Simulation summary

According to r2SCAN, CuPd4Pt3 (I4/mmm, tetragonal) (at 15 GPa) has a N(E) within ~0.2 eV of EF of 1.190 states/eV per atom.
According to WC, BiMg5Ga2 (I4/mmm, tetragonal) has a N(E) within ~0.2 eV of EF of 0.411 states/eV per atom.